SeTiO4 (Cmmm) was studied in PBEsol, where its volume of the conventional unit cell equals 131.1 Å³, its number of atoms in the cell equals 12 and its volume per atom equals 10.92 Å³. Within r²SCAN, La10Si8O3 (P6/mmm, hexagonal) is found to have a unit cell volume of 488.7 Å³, a number of atoms in the cell of 21 and a volume per atom of 23.27 Å³. LiBa4B3N6 (Im-3m, cubic) was studied in PBEsol, where its cell volume equals 469.3 Å³ and its number of formula units Z equals 2. Within PBEsol, Mg2C3 (Pnnm) is found to have a cell volume V (Z = 2) of 124.8 Å³. Within PET-MAD-S 1.6 (machine-learned potential), Y2AsTe (R-3m, rhombohedral) is found to have a unit-cell volume (hexagonal axes) of 325.5 Å³ and a number of atoms in the cell of 12. Within PBEsol, TiGe3Si2N8 (Pm, monoclinic) is found to have a unit-cell volume of 167.3 Å³ and a number of atoms in the cell of 14. La2VAlO6 (P4/mmm, tetragonal) was studied in PET-OMat-S (machine-learned potential), where its cell volume equals 117.6 Å³ and its number of formula units Z equals 1. beta-Ga2O3 (C2/m, monoclinic) was studied in HSE06, where its unit cell volume equals 210.7 Å³, its number of atoms in the cell equals 20 and its volume per atom equals 10.53 Å³. Within PBEsol, Hf4Ni4Al2SbAs (I-4, tetragonal) is found to have a cell volume V of 408.4 Å³ and a number of formula units Z of 2. Within r²SCAN, Y4Sn2C (I4/mmm, tetragonal) is found to have a volume of the conventional unit cell (14 atoms) of 365.8 Å³ and a volume per atom of 26.13 Å³. Within r²SCAN, CsK2InBr4 (I4/mmm) is found to have a conventional cell volume of 638.0 Å³ and a number of atoms in the cell of 16. Within PET-OMat-S (machine-learned potential), Ga5YN6 (Cm, monoclinic) is found to have a volume of the unit cell of 306.8 Å³, a number of formula units Z of 2 and a volume per atom of 12.78 Å³.